At the r2SCAN meta-GGA level, pseudocubic Si₃P₄ (P4̄3m, No. 215) (T/K = 600) shows a wavenumber below which vibrational modes carry 50% of the heat current of 105 1/cm and a wavenumber below which vibrational modes carry 90% of the heat current of 208 1/cm.

At the HSE06 hybrid DFT level, monoclinic CuPS₄ (C2/c, No. 15) shows an optical permittivity ε_opt of 5.70, a n of 2.39, an optical anisotropy Δn of 1.028, a R (below Eg) of 0.168 and an electronic polarizability volume of 21.0 Å³ per formula unit.

According to r2SCAN meta-GGA, orthorhombic In₂PdLa (Cmcm, No. 63) has a K0 of 77 GPa.

At the r2SCAN meta-GGA level, hexagonal Zn₃CuNi₂Sc₃ (P6̄2m, No. 189) shows an average QTAIM charge of Sc of 1.54 e, an average QTAIM charge of Ni of -1.31 e, an average QTAIM charge of Cu of -0.69 e and an average QTAIM charge of Zn of -0.43 e.

At the DFT (PBEsol) level, a (001)-oriented monoclinic Zr₂Hf₂N₅H surface (C2, No. 5) shows a work function φ of 2.05 eV.

According to DFT (PBEsol), trigonal SnMg₂S₃ (P3̄m1, No. 164) has a hole conductivity effective mass (directional harmonic mean) of 0.434 m0, a modulus of rigidity (Hill average) of 39.90 GPa, a Hill-averaged Young's modulus of 101.0 GPa, a single-crystal elastic constant C11 of 116.6 GPa and a single-crystal elastic constant C12 of 43.18 GPa.

At the r2SCAN meta-GGA level, orthorhombic Rh₂Nb (Cmmm, No. 65) shows a K0 of 256 GPa.

According to DFT (PBEsol), tetragonal PbCu₂BeTe₄ (I4̄, No. 82) has a K0 of 53 GPa.

At the r2SCAN meta-GGA level, orthorhombic NiNb₃N (Cmcm, No. 63) shows an average QTAIM charge of Nb of 1.06 e, an average QTAIM charge of Ni of -1.38 e and an average QTAIM charge of N of -1.78 e.

At the r2SCAN meta-GGA level, Ti4PdBi2 (I4/mcm) shows a C11 of 136 GPa, a C12 of 38.9 GPa, a C13 of 58.5 GPa, a C33 of 191 GPa, a C44 of 39.5 GPa and a C66 of 37.6 GPa.

According to r2SCAN meta-GGA, the (010) surface of Ba3Ag (Cmcm) (ending in Ba over 2 Ba) has a work function φ of 2.64 eV.

At the r2SCAN with HSE06 band edges level, Li vacancy in LiAlSi2O6 (C2/c) (in the growth that favours it most) (remark: further charges may be stable) shows a formation energy (EF = Eg/2) of -0.42 eV.